Simulation summary

When Ta2NbMo3 in P4/mmm is calculated with r2SCAN meta-GGA, the unit cell volume is 99.92 Å³ and the number of atoms in the cell is 6.